Calculated properties

formula	space group	system	functional	remark	lattice component of thermal conductivity (κ$_{l}$) [W/(m·K)]	isotope-pure lattice thermal conductivity (LTC) [W/(m·K)]	phonon thermal conductivity for a grain size of 100 nm [W/(m·K)]	lattice thermal diffusivity α$_{L}$ [mm²/s]	heat capacity at constant volume (C$_{v}$) [MJ/(m³ K)]	heat-capacity-weighted anharmonic phonon linewidth as a percentage of frequency
Cr$_{4}$GeTe$_{8}$	F-43m	calculated at 300 K	r2SCAN+rVV10	metallic, and in good metals electrons carry most of the heat; the lattice part leaves out scattering by electrons, so may be too high	4.6	4.7	2.5	3.2	1.43	0.86
Al$_{2}$Fe$_{3}$Si$_{4}$	Cmcm	calculated at 600 K	r²SCAN	-	4.2	4.2	3.6	1.3	3.24	2.1